compound & symmetry & system & theory & remark & result \\
\hline
Zr2PtS6 & P-3m1 & +3% uniaxial strain along [1-100] & r2SCAN+D3(BJ) & - & calculated minimum vertical band gap 1.308 eV \\
Ti2FeN & P63/mmc, #194 & - & r2SCAN & doubtful & ΔH_f -0.9 eV/atom \\
La3IrIn & Cmmm, #65 & - & r2SCAN & - & interband contribution to ε_2 at 3 eV 13; interband contribution to ε_2 at 5 eV 8.3 \\
ZrNiAu & I4mm, #107 & - & r2SCAN & - & rigidity modulus 56 GPa; elastic modulus (E) 152 GPa \\
HfNi4Ga & F-43m, #216 & - & r2SCAN & - & bulk elastic modulus 196 GPa \\
KLiHfCl6 & P-31c, #163 & - & r2SCAN+rVV10 & - & potassium 3p occupation number per atom 6.0; centre of gravity of the occupied K 3p states with respect to the top of the valence band -10.84 eV; hafnium 5d occupation number per atom 2.4; chlorine 3p occupation number per atom 5.5; centre of gravity of the occupied Cl 3p states with respect to the top of the valence band -1.16 eV \\
Pca21 HfO2(110) on R-3 ZnTiO3(10-14) & - & - & r2SCAN+rVV10 with HSE06 band edges & - & band offset VBM(film) − VBM(substrate) 0.34 eV; band offset CBM(film) − CBM(substrate) 1.62 eV \\
MgP2 & I4122, #98 & - & LDA & - & bulk elastic modulus 51 GPa \\